DFT results

Task: estimate the HSE06 result for Si on Al's site in BaAl4S7 (space group Pmn21) (site 4b at 0.12 0.67 0.4).
Answer: transition level above valence band (+1/-1) 3.16 eV and transition level below conduction band (+1/-1) 0.99 eV

Q: What does r2SCAN give for BaCaAg2In2 (space group P-3m1)?
A: The shear modulus is 12.5 GPa, the Young's modulus is 34.0 GPa, the Poisson ratio is 0.36, the density is 6.03 g/cm³, the hydrostatic bulk modulus is 37.6 GPa and the universal anisotropy index is 1.4.